Computed values

When Cs2AsCl5 (space group Cmcm, orthorhombic) is calculated with r²SCAN+rVV10, the total spin moment per formula unit is 0.00 μB.
When Al6Co6Ti (space group Immm, orthorhombic) is calculated with DFT-PBEsol (remark: another spin order may be lower), the total magnetization is 3.19 μB per formula unit.
We ran DFT (r2SCAN) on ScCuSn (space group F-43m) and found that its total magnetic moment is 0.00 μB per formula unit.
When Ga32O47S (space group C2) is calculated with B3LYP, the magnetic moment per formula unit is 0.00 μB.